First-principles data

crystal & space group & case & theory & result \\
\hline
tetraindium triselenide & No. 58 & mobile holes (h⁺) & HSE06 with spin–orbit coupling & 900 K Seebeck coefficient when doped to 1e+18 carriers per cubic centimeter 154 μV K⁻¹; 900 K Seebeck coefficient when doped to 1e+19 carriers per cubic centimeter 314 μV K⁻¹; 900 K Seebeck coefficient when doped to 1e+20 carriers per cubic centimeter 151 μV K⁻¹; 900 K Seebeck coefficient when doped to 1e+21 carriers per cubic centimeter 68 μV K⁻¹ \\
SrCa₂GaO & No. 123 & - & r2SCAN & enthalpy of formation -1.45 eV per atom \\
PbSb₂O₆(112̄0) on a MnTiO₃(0001) substrate & - & - & r²SCAN+rVV10 with HSE06 band edges & valence band offset of the film with respect to the substrate -1.13 eV; conduction band offset of the film with respect to the substrate -1.27 eV \\
PtAuBi2 & P-3m1 & - & MS2 & electronic DOS in a window of about ±0.2 eV centered on the Fermi energy 0.450 states/eV per atom; mean Fermi velocity ⟨vF⟩ 6.657 10⁵ m/s \\